{"compound": "ScTiTa₂C₃N", "space_group": "P4/nmm", "method": "r2SCAN meta-GGA", "calculated VBM–CBM gap [eV]": 0.0}